First-principles data

| formula | symmetry | method | cell volume per atom [Å3/atom] |
|---|---|---|---|
| TaAl | Cmcm | DFT-r2SCAN | 16.5 |